crystal, space group, system, theory, ω at 50% κ_ph accumulation [cm⁻¹], ω at 90% κ_ph accumulation [cm⁻¹]
AlCr2O6Sc, "R3, rhombohedral", T/K = 300, r2SCAN+U, 101, 246
Ba5In4S7Te4, "Imm2, orthorhombic", T/K = 600, r2SCAN+rVV10, 34, 92